Computed values

In experiments on Ag8GeTe6 (F-43m), the density is 7.22 g/cm³ (298 K, directly measured density) and the formation enthalpy is -245 kJ/mol, or -0.1693 eV/atom (298 K, EMF). At the r2SCAN+rVV10 level, triclinic Ag8GeTe6 [P1] shows an E_hull of 14 meV/atom, an E_coh per atom of 3.02 eV per atom, a ρ_calc of 7.28 g cm⁻³ and a ΔEf with SOC of -0.055 eV per atom.
According to r²SCAN, the (0001) surface plane of rhombohedral Ce6HoO12 (cerium holmium oxide) [R-3] has an E_vac − EF of 3.47 eV.
At the r²SCAN level, tetragonal NbLaAsO [P4/nmm] shows a magnitude of CQ(Nb) of 34.7 MHz, a max. NQR freq. (Nb) of 5.78 MHz, an EFG tensor eigenvalue Vzz for As of -2.10 ×10²¹ V/m², an As-site field-gradient asymmetry parameter of 0.00, a magnitude of CQ(As) of 15.8 MHz and a max. NQR freq. (As) of 7.89 MHz.
According to r²SCAN, a dilute Al solute in rhombohedral YNi12B6 (yttrium nickel boride) [R-3m] (remark: it replaces Ni) has an enthalpy of dissolution per solute atom at saturation of 0.50 eV and a solute misfit volume of 2.9 Å³ per solute atom.